First-principles data

Au1 Cs1 Te1 (space group Pmma, No. 51) by DD-r2SCANH with spin-orbit coupling => bandgap difference (lowest direct − fundamental, DD-r2SCANH) 0.00 eV
Rb1 S3 Y1 Zn1 (space group Cmcm, No. 63) by DD-r2SCANH with spin-orbit coupling => bandgap difference (lowest direct − fundamental, DD-r2SCANH) 0.11 eV
Ca5Te3O14 (space group Cmce) by DD-r2SCANH with spin-orbit coupling => bandgap difference (lowest direct − fundamental, DD-r2SCANH) 0.12 eV
NaInSe2 (space group R-3m) by DD-r2SCANH with spin-orbit coupling => bandgap difference (lowest direct − fundamental, DD-r2SCANH) 0.28 eV
barium metatantalate (space group P3̄1m, No. 162) by DD-r2SCANH with spin-orbit coupling => bandgap difference (lowest direct − fundamental, DD-r2SCANH) 0.18 eV
arsenic dioxide (space group Pnma, No. 62) by DD-r2SCANH with spin-orbit coupling => bandgap difference (lowest direct − fundamental, DD-r2SCANH) 0.25 eV
Br2 Nb1 S2 (space group C2/m, No. 12) by DD-r2SCANH with spin-orbit coupling => bandgap difference (lowest direct − fundamental, DD-r2SCANH) 0.01 eV
Hg3(BO3)2 (space group R-3c) by DD-r2SCANH with spin-orbit coupling => bandgap difference (lowest direct − fundamental, DD-r2SCANH) 0.14 eV